First-principles data

PbTlNa2Cl6 [#146] | r2SCAN+rVV10 | avg. Bader vol. (Na): 9.1 Å3 | avg. Bader vol. (Tl): 24.3 Å3 | avg. Bader vol. (Pb): 24.7 Å3 | avg. Bader vol. (Cl): 33.9 Å3
BaSnAs2 [I4/mcm] | r2SCAN+rVV10 | avg. Bader vol. (Ba): 25.9 Å3 | avg. Bader vol. (Sn): 23.1 Å3 | avg. Bader vol. (As): 31.7 Å3
C5H9Cl2O3V [#15] | r2SCAN+rVV10 | avg. Bader vol. (V): 7.3 Å3 | avg. Bader vol. (H): 6.4 Å3 | avg. Bader vol. (C): 7.8 Å3 | avg. Bader vol. (O): 14.2 Å3 | avg. Bader vol. (Cl): 28.9 Å3
Nb4GeC2 [#63] | r²SCAN | avg. Bader vol. (Nb): 13.6 Å3 | avg. Bader vol. (Ge): 19.6 Å3 | avg. Bader vol. (C): 11.8 Å3